DFT results

We ran r2SCAN+rVV10 with HSE06 band edges on a vanadium-on-Ta substitution in silver copper tantalum selenide (AgCu₂TaSe₄) (P4̄2m, no. 111) and found that its luminescence band width at 300 K for capture of a hole by the defect with charge -1 is 0.17 eV. We ran r2SCAN with HSE06 band edges on a F-on-O substitution in lithium niobium oxide (LiNbO₂) (R3m, no. 160) (Wyckoff position 3a (0, 0, 0.42)) (remark: further charges may be stable) and found that its luminescence band width at 300 K for capture of a hole by the defect with charge 0 is 0.45 eV. When a missing I atom in Ca₈AsP₃I₄ (R3̄m, no. 166) (9d site (0.5, 0, 0.5)) is calculated with r2SCAN+rVV10 with HSE06 band edges, the luminescence band width at 300 K for capture of a hole by the defect with charge 0 is 0.34 eV. We ran DD-RSH-CAM on C on Zr's site in ZrO2 (Pca21) and found that its 300 K emission peak width (FWHM) for capture of a CBM electron by the +1 charge state is 0.76 eV. We ran r2SCAN with HSE06 band edges on an Al-on-Si substitution in Ba₄MgSi₂N₆ (Fddd, no. 70) (remark: further charges may be stable) and found that its 300 K emission peak width (FWHM) for capture of a CBM electron by the 0 charge state is 0.50 eV. When a Mn-on-Nb substitution in tetragonal scheelite LuNbO₄ is calculated with r2SCAN with HSE06 band edges (remark: further charges may be stable), the luminescence band width at 300 K for capture of a hole by the defect with charge -1 is 0.69 eV. We ran r2SCAN with HSE06 band edges on a F-on-O substitution in Ruddlesden-Popper Sr₂HfO₄ (Wyck. 4e, frac. coords [0, 0, 0.16]) (remark: The perfect crystal gains by a distortion that a defect or a carrier set off in another calculation, so it is probably unstable at 0 K, and these numbers are for the undistorted form) and found that its luminescence band width at 300 K for capture of a hole by the defect with charge -1 is 0.60 eV. When a missing Se atom in W₂MoTe₂Se₄ (P6̄m2, no. 187) (Wyck. 2h, x/a = 1/3, y/b = 2/3, z/c = 0.25) is calculated with r2SCAN+rVV10 with HSE06 band edges, the luminescence band width at 300 K for capture of a hole by the defect with charge -1 is 0.17 eV.